- K4CdBi2 (C2221): r2SCAN+rVV10 per-atom electron population of the occupied K(3p) states 6.0, centre of gravity of the occupied K 3p states with respect to the top of the valence band -14.80 eV, per-atom electron population of the occupied Cd(4d) states 10, centre of gravity of the occupied Cd 4d states with respect to the top of the valence band -8.68 eV, per-atom electron population of the occupied Bi(6s) states 1.8, centre of gravity of the occupied Bi 6s states with respect to the top of the valence band -9.68 eV
- KBa4Sb3O (I4/mcm), holes: r2SCAN + SOC (remark: The undoped crystal's own electrons and holes change the coefficient by 10 μV/K or more up to 10¹⁸ per cm³ at 900 K, and the second set's often at heavier doping and lower temperature too. Those values hang on the gap, and on giving electrons and holes the same relaxation time. r2SCAN usually makes a gap too narrow. HSE06 gives these bands a gap of 1.59 eV) thermoelectric power (TEP) at 300 K with doping of 1e+18 per cubic centimetre 710 μV/K, thermoelectric power (TEP) at 300 K with doping of 1e+19 per cubic centimetre 512 μV/K, thermoelectric power (TEP) at 300 K with doping of 1e+20 per cubic centimetre 314 μV/K, thermoelectric power (TEP) at 300 K with doping of 1e+21 per cubic centimetre 113 μV/K